First-principles data

Calculations on Fe3Co5 in No. 25 with EAM (force field) yield a unit cell volume (Z = 1) of 90.27 Å³.
Calculations on In4Ga3AlN8 in No. 6 with GFN1-xTB (tight binding) yield a conventional cell volume of 237.7 Å³, a number of atoms in the cell of 16 and a volume per atom of 14.86 Å³.
Calculations on NiAs-type MoN in P63/mmc with DFT-PBEsol yield a conventional cell volume of 39.38 Å³, a number of formula units Z of 2 and a volume per atom of 9.844 Å³.
With r2SCAN+rVV10, we obtain for LiCaYN2 in No. 156 a unit cell volume of 70.20 Å³ and a number of formula units Z of 1.
With r2SCAN+rVV10, we obtain for Bi2GaSnTe6 in No. 8 a unit cell volume (Z = 2) of 679.4 Å³.
With rSCAN, we obtain for CoNi3SiGe in P-6m2 a unit cell volume of 66.24 Å³ and a number of atoms in the cell of 6.
Calculations on Hf2NbGeO8 in Cmmm with DFT-r2SCAN yield a cell volume (Z = 2) of 278.0 Å³ and a volume per atom of 11.58 Å³.
With r2SCAN+rVV10, we obtain for ZrSnPt2Se8 in No. 12 a unit-cell volume of 1163 Å³, a number of atoms in the cell of 48 and a volume per atom of 24.23 Å³.
Calculations on C12H8N4O14Pr2 in No. 15 with r2SCAN+rVV10 yield a unit-cell volume of 1864 Å³ and a number of formula units Z of 4.
Calculations on Mo2WRu3Ni6 in No. 12 with vdW-DF2 yield a unit-cell volume of 329.0 Å³ and a number of atoms in the cell of 24.
With DFT-PBEsol, we obtain for caesium cyanide in No. 160 a unit cell volume (hexagonal axes, Z = 3) of 218.3 Å³ and a volume per atom of 24.26 Å³.
With SevenNet-l3i5 (machine-learned potential), we obtain for Hg4ZnSeTe4 in No. 160 a volume of the conventional unit cell (hexagonal axes) of 1026 Å³ and a number of formula units Z of 3.
With DFT-r2SCAN, we obtain for SrPtP in I41md a unit-cell volume of 256.7 Å³, a number of atoms in the cell of 12 and a volume per atom of 21.39 Å³.
Calculations on Ag2ZnSnH8 in P3m1 with DFT-r2SCAN yield a unit cell volume (12 atoms) of 178.2 Å³ and a volume per atom of 14.85 Å³.
With DFT (LDA), we obtain for B2 AgCd a cell volume of 34.61 Å³, a number of atoms in the cell of 2 and a volume per atom of 17.30 Å³.
With r2SCAN+rVV10, we obtain for NiAs-type lanthanum monoiodide a volume of the conventional unit cell of 135.9 Å³ and a number of formula units Z of 2.